Q: What does r2SCAN give for BaSc2Te4O12 (P-1)?
A: The unit cell volume (19 atoms) is 321.7 Å³.

Task: estimate the r2SCAN result for Ni2PdO3 (P-3m1).
Answer: unit cell volume (Z = 1) 58.74 Å³

Q: What does PBE+U give for Tl2V3BiO8 (C2/m)?
A: The unit cell volume is 403.8 Å³ and the number of atoms in the cell is 28.

Task: estimate the r2SCAN result for cubic silver tungstate.
Answer: unit cell volume 817.0 Å³ and number of formula units Z 8

Task: estimate the r2SCAN result for intermetallic Na3Tl4Bi3 (Cmmm).
Answer: unit cell volume (20 atoms) 591.8 Å³ and volume per atom 29.59 Å³

Q: What does HSE06 give for CdMg2O3 (P3m1)?
A: The unit cell volume is 79.55 Å³ and the number of formula units Z is 1.

Task: estimate the TPSS result for intermetallic TaRu5Al4 (P4/mmm).
Answer: unit cell volume 139.4 Å³ and number of atoms in the cell 10

Q: What does HSE06 give for Ca2H3F (Pmc2_1)?
A: The unit cell volume (Z = 2) is 148.7 Å³.

Q: What does LDA give for AlNO4 (I-4)?
A: The unit cell volume is 124.3 Å³, the number of atoms in the cell is 12 and the volume per atom is 10.36 Å³.

Q: What does r²SCAN+U give for Cu2Ge(PO4)2(OH)2·4H2O (P2_1/c)?
A: The unit cell volume is 532.4 Å³, the number of formula units Z is 2 and the volume per atom is 9.180 Å³.

Q: What does SevenNet-l3i5 (machine-learned potential) give for strontium calcium nickel silicide (SrCa5Ni3Si9) (Amm2)?
A: The unit cell volume is 712.3 Å³ and the number of atoms in the cell is 36.

Q: What does r2SCAN give for cesium tantalum telluride (Cs3TaTe4) (R3c)?
A: The unit cell volume (hexagonal axes) is 2350 Å³, the number of atoms in the cell is 48 and the volume per atom is 48.95 Å³.